Computed values

We ran r2SCAN+rVV10 on CaAl2O4 (P6322) and found that its conventional cell volume is 184.4 Å³ and its number of formula units Z is 2. We ran PBE+D2 on Nb$_{2}$Se$_{5}$ (C2/m, #12) and found that its cell volume V is 469.5 Å³, its number of atoms in the cell is 14 and its volume per atom is 33.54 Å³. We ran r2SCAN on InS (R3m) and found that its cell volume (hexagonal axes, Z = 6) is 329.8 Å³. We ran PBEsol on MgMoRh$_{2}$ (P4/mmm, #123) and found that its volume of the conventional unit cell is 58.13 Å³ and its number of formula units Z is 1. We ran r2SCAN+D3(BJ) on LiO2Br (P42/ncm) and found that its unit-cell volume is 220.8 Å³ and its number of atoms in the cell is 16. When Na$_{6}$CS (P-6m2, #187) is calculated with PBEsol, the cell volume is 169.3 Å³ and the number of formula units Z is 1. We ran PBEsol on OsTlI6 (R-3m) and found that its conventional cell volume (hexagonal axes, Z = 3) is 1072 Å³. When Y$_{2}$MgPdO$_{5}$ (P2/c, #13) is calculated with r2SCAN, the unit-cell volume (36 atoms) is 483.8 Å³. When ZrPd$_{3}$Au$_{2}$ (Cmmm, #65) is calculated with OFR2, the cell volume V (Z = 2) is 194.8 Å³ and the volume per atom is 16.23 Å³. When Ni$_{3}$Rh$_{2}$ (Immm, #71) is calculated with r2SCAN, the unit-cell volume is 120.9 Å³, the number of atoms in the cell is 10 and the volume per atom is 12.09 Å³. We ran r2SCAN+U+rVV10 on FeCrF7 (I4/m) and found that its conventional cell volume is 869.8 Å³ and its number of atoms in the cell is 72. We ran r2SCAN+rVV10 on Ag$_{2}$CdSnSe$_{2}$S$_{2}$ (Pc, #7) and found that its volume of the conventional unit cell is 412.3 Å³, its number of atoms in the cell is 16 and its volume per atom is 25.77 Å³.